First-principles data

With r2SCAN, we obtain for InRhO₃ perovskite a conventional cell volume (Z = 4) of 220.8 Å³.

Calculations on monoclinic ordered KNa₀.₅Li₀.₅ZnO₂ (Cm) with r2SCAN yield a conventional cell volume (20 atoms) of 284.2 Å³.

Calculations on L12 AuAg₃ (Pm3̄m) with rSCAN yield a conventional cell volume of 69.14 Å³, a number of formula units Z of 1 and a volume per atom of 17.29 Å³.

Calculations on HSF (P212121) with r2SCAN+D3(BJ) (remark: doubtful: it relaxed to a cell whose proportions differ from the given one's by over 8%) yield a conventional cell volume of 143.2 Å³, a number of atoms in the cell of 12 and a volume per atom of 11.94 Å³.

With N12, we obtain for cubic CsLi₃Ta₄O₁₂ (Im3̄) a conventional cell volume of 454.4 Å³, a number of formula units Z of 2 and a volume per atom of 11.36 Å³.

With r2SCAN, we obtain for monoclinic Cu₃Ga₂IrO₆ (C2/m) a conventional cell volume (24 atoms) of 271.9 Å³.

Calculations on monoclinic Rb₄ZnCdPbSn (Cm) with MACE-MPA-0 (machine-learned potential) yield a conventional cell volume of 676.8 Å³ and a number of formula units Z of 2.

With r2SCAN, we obtain for orthorhombic LuReMn (Imma) a conventional cell volume (12 atoms) of 208.1 Å³.

Calculations on PdH (Fm-3m) with BLYP yield a conventional cell volume of 74.88 Å³ and a number of formula units Z of 4.

Calculations on monoclinic Al₃InBP₅ (Cm) with PBE yield a conventional cell volume (20 atoms) of 394.5 Å³.

With r2SCAN+U+rVV10, we obtain for Tl3Cr2Cl9 (P63/mmc) a conventional cell volume (28 atoms) of 696.1 Å³.

With PET-OMat-S (machine-learned potential), we obtain for monoclinic AgAuNi₁₀ (C2/m) a conventional cell volume of 286.3 Å³ and a number of formula units Z of 2.

With r2SCAN, we obtain for C-type RhP₃O₉ a conventional cell volume of 1863 Å³ and a number of formula units Z of 12.

Calculations on rock-salt hafnium nitride with r2SCAN yield a conventional cell volume of 92.56 Å³ and a number of formula units Z of 4.

With WC, we obtain for trigonal CaAu₂AgZn₂ (P3̄m1) a conventional cell volume of 112.6 Å³ and a number of formula units Z of 1.

Calculations on tetragonal IrAgNiAl₃ (P4mm) with PET-OMat-S (machine-learned potential) yield a conventional cell volume of 84.73 Å³ and a number of atoms in the cell of 6.

Calculations on orthorhombic Au₉CuAg₂ (Cmmm) with HSE06 yield a conventional cell volume of 411.3 Å³ and a number of formula units Z of 2.

With r2SCAN+rVV10, we obtain for hexagonal ZnC₆ (P6/mmm) a conventional cell volume (7 atoms) of 102.5 Å³.

Calculations on orthorhombic Mn₅O₈ (Pmn2₁) with r2SCAN+U yield a conventional cell volume of 276.4 Å³ and a number of atoms in the cell of 26.

With optB86b-vdW, we obtain for orthorhombic HfTaW₄ (Cmmm) a conventional cell volume (12 atoms) of 202.7 Å³.

With BEEF-vdW, we obtain for tetragonal Sc₅Bi₄S (I4/mmm) a conventional cell volume of 521.2 Å³ and a number of formula units Z of 2.

Calculations on GdAlO3 perovskite (Pnma) with AM05 yield a conventional cell volume (20 atoms) of 206.8 Å³.

With PET-OMAD-S (machine-learned potential), we obtain for tetragonal YPt₃B (P4mm) a conventional cell volume of 77.39 Å³ and a number of atoms in the cell of 5.

Calculations on orthorhombic GeAs₂S₂Te₂ (Imm2) with PET-MAD-S 1.6 (machine-learned potential) yield a conventional cell volume of 353.6 Å³ and a number of atoms in the cell of 14.

Calculations on orthorhombic rubidium tin bromide (Pna2₁) with r2SCAN+rVV10 yield a conventional cell volume (Z = 4) of 718.6 Å³.

With PBEsol, we obtain for ScCdPd4 (F-43m) a conventional cell volume of 399.2 Å³ and a number of atoms in the cell of 24.

With PBEsol, we obtain for tetragonal GdFe₂Si₂ (I4/mmm) a conventional cell volume (Z = 2) of 146.3 Å³ and a volume per atom of 14.63 Å³.

With r2SCAN, we obtain for B2 PdCu (Pm-3m) a conventional cell volume of 26.72 Å³ and a number of atoms in the cell of 2.

With PBEsol, we obtain for orthorhombic Ga₅AlSb₆ (Pmm2) a conventional cell volume (Z = 1) of 343.5 Å³.

With r2SCAN, we obtain for La2Ni2Cu3 (C2/m) a conventional cell volume of 266.6 Å³, a number of formula units Z of 2 and a volume per atom of 19.04 Å³.

With PBEsol+SOC, we obtain for In (Im-3m) a conventional cell volume (2 atoms) of 51.55 Å³.

Calculations on rhombohedral Li₃Mg₅GeBi₃ (R3m) with r2SCAN+rVV10 yield a conventional cell volume (hexagonal axes, Z = 3) of 881.6 Å³.